First-principles data

formula, symmetry, case, functional, remark, result
cubic Ca6Ga2NF, Fm-3m, -, r2SCAN, -, ε2 at 0.5 eV excluding the intraband (Drude) term 3.5; ε2 at 0.75 eV excluding the intraband (Drude) term 1.6; ε2 at 1 eV excluding the intraband (Drude) term 1.1; ε2 at 1.25 eV excluding the intraband (Drude) term 1.2; ε2 at 1.5 eV excluding the intraband (Drude) term 2.1; ε2 at 2 eV excluding the intraband (Drude) term 6.7
tetragonal ordered Zr0.5Ti0.5NiCuAl, P-4m2, -, r2SCAN, -, magnitude of e²qQ/h at the Ti site 6.59 MHz; frequency of the uppermost Ti NQR line 1.41 MHz; electric field gradient Vzz at Ni 0.64 ×10²¹ V/m²; electric field gradient asymmetry η at the nickel nucleus 0.58; magnitude of e²qQ/h at the Ni site 2.52 MHz; frequency of the uppermost Ni NQR line 1.33 MHz
rhombohedral GeBiTe3, R-3, -, r²SCAN+D3(BJ), -, conduction-band effective mass 0.12 m_0
SrMg4Au2, P42/mnm, -, r2SCAN, -, density of states at the Fermi energy 0.39 per eV per atom
trigonal barium silver selenide (BaAg2Se2), P-3m1, -, r²SCAN with spin–orbit coupling, "The undoped crystal's own electrons and holes change the coefficient by 10 μV/K or more up to 10¹⁸ per cm³ at 900 K, and the second set's often at heavier doping and lower temperature too. Those values hang on the gap, and on giving electrons and holes the same relaxation time. r2SCAN usually makes a gap too narrow. HSE06 gives these bands a gap of 1.50 eV", intrinsic conductivity normalised by the relaxation time τ at 600 K 0.00012 ×10¹⁸ per Ω m s; intrinsic conductivity normalised by the relaxation time τ at 900 K 0.0074 ×10¹⁸ per Ω m s
hexagonal MoCrRh6 intermetallic, P-6m2, "double counting: fixed, bands: r2scan, kelvin: 600", r²SCAN+DMFT at 600 K with a fixed double counting, -, "smaller of the magnetic-ion shares of the valence and conduction band edge states in DMFT, taken as 0 when no gap exists or a wide band sets it 0.00 %"
TaW4S8Se2, Cm, "sheet, 1 layer", HISS, -, workfunction 6.00 eV
monoclinic Sr2P6O17, P21, -, r2SCAN, signs depend on the cell's orientation, electronic contribution to the Pockels coefficient r22 0.19 pm/V; electronic contribution to the Pockels coefficient r32 -0.08 pm/V; electronic contribution to the Pockels coefficient r61 -0.07 pm/V; electronic contribution to the Pockels coefficient r63 0.08 pm/V; electronic contribution to the Pockels coefficient r41 0.09 pm/V; electronic contribution to the Pockels coefficient r12 -0.07 pm/V